First-principles data

Sc2Zr2Fe2SiGe3 [Cm] by r2SCAN meta-GGA -> unit cell volume 331.1 Å³, number of formula units Z 2, volume per atom 16.55 Å³